According to DFT-HSE06, triclinic C6H4FeN3O4S (P-1) has a calculated least direct gap of 2.59 eV.
At the r2SCAN+rVV10 level, monoclinic PdNTe (P21/c) shows a states at the Fermi level of 0.24 per eV per atom.
According to PET-OMat-S (machine-learned potential), Mg3Cd2BeSe6 (P3m1) has a shear modulus (Hill average) of 15.02 GPa, a Young's modulus (Hill average) of 40.69 GPa, an elastic constant C11 of 63.15 GPa, an elastic constant C12 of 38.35 GPa, an elastic constant C13 of 33.50 GPa and an elastic constant C33 of 86.03 GPa.
According to r2SCAN with HSE06 band edges, Y on Al's site in YAlO3 (Pnma) (in the growth that favours it most) (remark: further charges may be stable) has a formation energy with Fermi level in mid gap of 2.77 eV.
According to DFT-r2SCAN, orthorhombic SrAgZn2Al (Imm2) has an elastic constant (C44) of 32.5 GPa, an elastic constant (C55) of 29.3 GPa and an elastic constant (C66) of 16.8 GPa.
At the DFT-r2SCAN level, hexagonal TiRuP (P-62m) shows a plasma frequency of 2.60 eV, a rms Fermi velocity of 1.84 ×10⁵ m/s, a resistivity times mean free path of 15.3 ×10⁻¹⁶ Ω m², a lowest plasma frequency of 1.77 eV, a highest plasma frequency of 3.74 eV and a resistivity times mean free path along best axis of 7.83 ×10⁻¹⁶ Ω m².
According to a dielectric-dependent hybrid + spin-orbit coupling, β-Al0.25Ga1.75O3/β-Al0.75Ga1.25O3 on β-Al0.75Ga1.25O3(010) has an electron barrier from the first layer into the second of 0.556 eV, a calculated first layer's gap of 5.42 eV and a calculated second layer's gap of 5.97 eV.
According to r2SCAN + spin-orbit coupling, electron carriers in monoclinic Zn3In2F8 (C2/m) has a Seebeck coefficient at 300 K (doping 1e+18 per cm³) of -558 μV/K, a Seebeck coefficient at 300 K (doping 1e+19 per cm³) of -363 μV/K, a Seebeck coefficient at 300 K (doping 1e+20 per cm³) of -189 μV/K and a Seebeck coefficient at 300 K (doping 1e+21 per cm³) of -62 μV/K.
According to r2SCAN+U+rVV10, TlMn2SbCl8 (C2/m) has a field gradient Vzz (Sb) of -0.74 ×10²¹ V/m², a field gradient's asymmetry (Sb) of 0.63, a quadrupole coupling size (Sb) of 9.69 MHz and a highest NQR line (Sb) of 2.73 MHz.
At the DFT-r2SCAN level, dolomite-type SrMg(CO3)2 shows a vibrational free energy (50 K) of 103 meV/atom, a vibrational free energy (100 K) of 101 meV/atom, a vibrational free energy (200 K) of 92 meV/atom, a vibrational free energy (298 K) of 77 meV/atom, a vibrational free energy (600 K) of 0.0 meV/atom and a vibrational free energy (1000 K) of -150 meV/atom.
According to r2SCAN with HSE06 band edges, strontium-site lithium in tetragonal Sr3O(CO4) (I4/mcm) (site 8h at 0.18 0.68 0, in the growth that favours it most) has a formation energy with Fermi level at valence band top (charge +1) of 0.33 eV and a formation energy with Fermi level at valence band top (charge -1) of 2.58 eV.
According to r2SCAN + spin-orbit coupling, hexagonal CaAuP (P63/mmc) (remark: The undoped crystal's own electrons and holes change the coefficient by 10 μV/K or more up to 10²⁰ per cm³ at 300 K, up to 10²⁰ at 600 K and up to 10²⁰ at 900 K, and the second set's often at heavier doping and lower temperature too. Those values, of which some even have their sign reversed, hang on the overlap, and on giving electrons and holes the same relaxation time. r2SCAN can close a real gap) has a undoped Seebeck coefficient with scattering by density of states (300 K) of 46 μV/K, a undoped Seebeck coefficient with scattering by density of states (600 K) of 36 μV/K and a undoped Seebeck coefficient with scattering by density of states (900 K) of 33 μV/K.
According to DFT-r2SCAN, tetragonal Yb2SnGe2 (P4/mbm) has a plasma frequency of 2.86 eV, a rms Fermi velocity of 3.19 ×10⁵ m/s, a resistivity times mean free path of 20.6 ×10⁻¹⁶ Ω m², a lowest plasma frequency of 2.44 eV, a highest plasma frequency of 3.05 eV and a resistivity times mean free path along best axis of 19.1 ×10⁻¹⁶ Ω m².
At the r2SCAN+rVV10 level, NaCl-type NdBi shows a shear modulus of 34 GPa and a Young's modulus of 85 GPa.
At the r2SCAN+rVV10 level, tetragonal CuZnTe2 (I-42d) shows an electrons per atom (filled shells, Te 5p) of 4.8 and a band centre from the Fermi level (filled shells, Te 5p) of -2.62 eV.
According to DFT-r2SCAN, a cubic Ru2CrGe(111) slab (Fm-3m) (top layer a half-occupied layer of Ge, then Ru) has an outer atoms move out from slab middle (Ge) of -0.18 Å.